DFT results

- BiSbSe$_2$Te (space group P2/m): PBE+D3(BJ) conventional cell volume 289.8 Å³, number of formula units Z 2, volume per atom 28.98 Å³
- Ba$_5$LiZn$_4$ (space group P4/mmm): DFT (r2SCAN) conventional cell volume 357.3 Å³, number of formula units Z 1